HfSnCl6 (hafnium tin chloride) in P-31c, #163 by HSE06 → computed layer band gap 4.34 eV
NiW2O7 (nickel tungsten oxide) in Pnma, #62 by r²SCAN+U+rVV10 (remark: the magnetic order is undecided) → net magnetic moment 0.2 μB/atom